Cs₂LiAl₃F₁₂ (R3̄m), holes by HSE06 + SOC (remark: The holes are so heavy that they may hop rather than move in bands, which the calculation assumes) → (PF/τ)_max (300 K) 9.6 ×10¹⁰ W/(m K² s), (PF/τ)_max (600 K) 10 ×10¹⁰ W/(m K² s), (PF/τ)_max (900 K) 9.9 ×10¹⁰ W/(m K² s)
LiMg(NH3)2(BH4)3 (P63/m), electrons by HSE06 + SOC → (PF/τ)_max (300 K) 5.5 ×10¹⁰ W/(m K² s), (PF/τ)_max (600 K) 14 ×10¹⁰ W/(m K² s), (PF/τ)_max (900 K) 19 ×10¹⁰ W/(m K² s)
BiAsSe₃ (R3m), holes by r²SCAN + SOC (remark: The undoped crystal's own electrons and holes change the coefficient by 10 μV/K or more up to 10¹⁹ per cm³ at 600 K and up to 10²⁰ at 900 K, and the second set's often at heavier doping and lower temperature too. Those values, of which some even have their sign reversed, hang on the gap, and on giving electrons and holes the same relaxation time. r2SCAN usually makes a gap too narrow. HSE06 gives these bands a gap of 0.46 eV) → (PF/τ)_max (300 K) 19 ×10¹⁰ W/(m K² s), (PF/τ)_max (900 K) 66 ×10¹⁰ W/(m K² s)
HgBeTe₂ (Cm), holes by r²SCAN + SOC (remark: The undoped crystal's own electrons and holes change the coefficient by 10 μV/K or more up to 10¹⁸ per cm³ at 900 K, and the second set's often at heavier doping and lower temperature too. Those values hang on the gap, and on giving electrons and holes the same relaxation time. r2SCAN usually makes a gap too narrow. HSE06 gives these bands a gap of 1.37 eV) → (PF/τ)_max (300 K) 4.8 ×10¹⁰ W/(m K² s), (PF/τ)_max (600 K) 15 ×10¹⁰ W/(m K² s), (PF/τ)_max (900 K) 27 ×10¹⁰ W/(m K² s)